Simulation summary

compound & space group & system & method & result \\
\hline
calcium copper chloride (CaCuCl$_{3}$) & C2/m & temperature: 300 & PET-OMAD, anharmonic (SCPH), at 300 K (on a structure that the potential relaxed and DFT didn't) & volume at 300 K by SCPH in a learned potential 23.75 Å³ per atom; vibrational entropy at 300 K by SCPH in a learned potential 188.5 J/(mol K) \\
titanium niobium germanide (TiNb$_{2}$Ge$_{2}$) & Pmc2$_{1}$ & element: Ge & a learned potential, harmonic, at constant volume, on a structure that the potential relaxed and DFT didn't & harmonic heat capacity at 298 K by a learned potential 114.5 J/(mol K) \\
lithium barium indium antimonide (LiBaInSb$_{2}$) & I$\bar{4}$m2 & element: Ba & r2SCAN+rVV10, harmonic & ratio of the lowest phonon gap's upper edge to its lower (1 if there is no gap) by r2SCAN 1.59; zero-point energy by r2SCAN 24.0 meV per atom; vibrational entropy at 298 K by r2SCAN 214.5 J/(mol K); mean frequency of Ba's vibrations by r2SCAN 62 cm⁻¹; mean force constant of Ba by r2SCAN 35 N/m; root-mean-square displacement of Ba along one axis at 0 K by r2SCAN 0.047 Å \\
intermetallic IrSn$_{2}$ & Fm$\bar{3}$m & - & GGA-PBEsol & lowest optical phonon at the zone centre (negative if imaginary) 145.2 cm⁻¹; mean linear thermal expansion coefficient at 300 K 9.868 10⁻⁶/K; mean Grüneisen parameter at 300 K 2.002; heat capacity at constant pressure at 300 K 74.70 J/(mol K); entropy at 298.15 K 121.17 J/(mol K) \\
CsCl-type YIr & - & - & GGA-PBEsol & mean linear thermal expansion coefficient at 300 K 8.176 10⁻⁶/K; mean Grüneisen parameter at 300 K 1.697; heat capacity at constant pressure at 300 K 49.28 J/(mol K); entropy at 298.15 K 79.18 J/(mol K) \\
intermetallic KBaAu$_{4}$ & P6/mmm & element: Au & a learned potential, harmonic, on a structure that the potential relaxed and DFT didn't & ratio of the lowest phonon gap's upper edge to its lower (1 if there is no gap) by a learned potential 1.06; zero-point energy by a learned potential 15.4 meV per atom; vibrational entropy at 298 K by a learned potential 306.6 J/(mol K); mean frequency of Au's vibrations by a learned potential 72 cm⁻¹; root-mean-square displacement of Au along one axis at 298 K by a learned potential 0.131 Å \\
Na2MgSnTe4 & I-42m & element: Na & PBEsol, harmonic & ratio of the lowest phonon gap's upper edge to its lower (1 if there is no gap) by PBEsol 1.17; zero-point energy by PBEsol 19.6 meV per atom; vibrational entropy at 298 K by PBEsol 374.4 J/(mol K); harmonic heat capacity at 298 K by PBEsol 193.6 J/(mol K); mean frequency of Na's vibrations by PBEsol 92 cm⁻¹; root-mean-square displacement of Na along one axis at 298 K by PBEsol 0.245 Å \\
rhenium(V) oxide (Re$_{2}$O$_{5}$) & Cmmm & - & a learned potential, harmonic, on a structure that the potential relaxed and DFT didn't & ratio of the lowest phonon gap's upper edge to its lower (1 if there is no gap) by a learned potential 1.08; zero-point energy by a learned potential 77.4 meV per atom; vibrational entropy at 298 K by a learned potential 114.1 J/(mol K) \\